Simulation summary

crystal	space group	method	result
BiSb5WO12	P1	MACE-MPA-0 (machine-learned potential)	unit cell volume (Z = 1) 325.6 Å³
BaTiPN	P4/nmm	MACE-MPA-0 (machine-learned potential)	volume of the conventional unit cell (8 atoms) 163.3 Å³
lanthanum monoxide	Fm-3m	MACE-MPA-0 (machine-learned potential)	unit-cell volume 132.6 Å³; number of atoms in the cell 8
La5ScO9	Cm	PBEsol	volume of the unit cell (30 atoms) 464.9 Å³; volume per atom 15.50 Å³
HfW2O6	P21/c	r²SCAN	unit cell volume (Z = 8) 826.6 Å³
SrPbFe4O6	Cmmm	PBE	cell volume V 340.1 Å³; number of atoms in the cell 24
Ba3CaY3Te8	R-3m	r2SCAN+rVV10	volume of the unit cell (hexagonal axes) 1658 Å³; number of atoms in the cell 45
ZrNi2Cu	I4/mmm	r2SCAN-L	cell volume V 108.0 Å³; number of atoms in the cell 8
tungsten disulfide	P-3m1	LDA	conventional cell volume (Z = 1) 50.68 Å³
ordered In0.75Ga0.25Sb	Pm	PBEsol	volume of the unit cell 264.3 Å³; number of atoms in the cell 8
Y8CoAgAu	Cm	MS-B86bl	volume of the conventional unit cell (Z = 2) 591.4 Å³; volume per atom 26.88 Å³
rhombohedral bismuth	R-3m	r²SCAN	conventional cell volume (hexagonal axes) 221.1 Å³; number of atoms in the cell 6
MnV2O4	Fd-3m	r²SCAN	unit cell volume 607.6 Å³; number of formula units Z 8
1T-tin diselenide	P-3m1	vdW-DF2	volume of the unit cell (Z = 1) 89.49 Å³
MgCdZn2O4	Pm	PBEsol+D3	conventional cell volume 105.6 Å³; number of formula units Z 1
Pb3HgSe3Te	R3m	optB88-vdW	unit cell volume (hexagonal axes) 729.2 Å³; number of formula units Z 3; volume per atom 30.39 Å³